r2SCAN+rVV10 run on AgNCO (space group Cmcm), iron atom occupying a silver lattice site (Fe_Ag), substituted fraction x = 1/8 finished: lattice constant b = 10.71 Å, lattice constant c = 5.765 Å, mean distance from the doped site to its 2 nearest neighbours = 1.991 Å, change in volume per atom = -2.889 %